DFT results

With HSEsol, we obtain for Mg3BePo4 (P-43m) an E_form of -0.57 eV atom⁻¹.

With r2SCAN meta-GGA, we obtain for Mn2ZnAs2 (P2/m) a calculated density of 5.30 g/cc, a signed distance to the hull of all other phases (positive above) of 54 meV atom⁻¹ and an atomization energy per atom of 3.04 eV atom⁻¹.